- SrIrNiBiSb (space group P4/nmm): LDA calculated band gap 0.00 eV
- InAl₄N₂Sb₃ (space group R3m): GGA-PBEsol mean atomic volume 21.7 Å3/atom
- CsAlW₂O₈ (cesium aluminum tungstate) (space group P3̄m1): r²SCAN energy separation ΔE to the next valence band 0.03 eV
- BaSr₂CoF₈ (space group P2/m): r2SCAN+U B/G 2.55, longitudinal acoustic velocity 4.86 km/s, sound velocity vT (shear mode) 2.46 km/s, average sound speed v_avg 2.76 km/s, θ_Debye 329 K, minimum lattice thermal conductivity κ_min 0.87 W m⁻¹ K⁻¹